First-principles data

compound, space group, system, method, result
Ba2MgIn2P4, "C2/m, monoclinic", -, r2SCAN+rVV10, average partial charge on barium by Bader partitioning 1.36 e; average partial charge on magnesium by Bader partitioning 1.63 e; average partial charge on indium by Bader partitioning 0.82 e; average partial charge on phosphorus by Bader partitioning -1.50 e
YbNi2Ge2, "I4/mmm, tetragonal", "(103)-oriented surface, terminated by Ni over Ge", r2SCAN, displacement of surface nickel atoms away from the middle of the slab -0.42 Å
Tl9BiTe6, "I4/m, tetragonal", -, r2SCAN+rVV10, distance to the convex hull 0.0 meV per atom; crystal binding energy relative to isolated atoms 2.78 eV per atom; calculated density 9.00 g/cm³; energy of formation including the spin-orbit interaction -0.294 eV per atom
Ge(TeO3)2, P21/c, Al on Ge's site, r2SCAN with HSE06 band edges, "ZPL position for electron capture by a center of charge 0 4.07 eV; structural relaxation energy after a defect of charge 0 captures an electron 1.24 eV; ⟨ħω⟩ (e⁻ capture, initial q = 0) 63 meV; lower bound on the electron–phonon coupling strength (Huang–Rhys S) for electron capture at defect charge 0 19.5; classical barrier for nonradiative electron capture in the 0 charge state 1.62 eV; emission peak energy for radiative electron capture in charge state 0 2.83 eV"
Sr2PtSn3, "Cm, monoclinic", -, r2SCAN, minimum platinum–tin bond distance d_min 2.68 Å; minimum strontium–platinum bond distance d_min 3.26 Å; minimum strontium–tin bond distance d_min 3.33 Å
La7NiPt4, "Cm, monoclinic", -, r2SCAN, minimum lanthanum–nickel bond distance d_min 2.82 Å; minimum lanthanum–platinum bond distance d_min 2.93 Å
LiZnP, F-43m, -, r2SCAN shifted to the HSE06 gap, direct absorption coefficient at 589 nm 0.00 per μm; theoretical maximum power conversion efficiency of a 0.5 μm thick solar cell from direct absorption 6.8 %
Y5PdTe4, -, "(110) film, about 13 Å thick (on the ordered crystal's own axes)", SG4, density of electronic states g(E) within roughly 0.2 eV on either side of the Fermi level 0.759 states/eV per atom